Calculated properties

HSE06 run on BaMg₂OsH₈(101) slab (space group P4₂/mmc), terminated by a half layer of H, with H beneath, from the bulk band edges finished: conduction band minimum below the vacuum level = 2.5 eV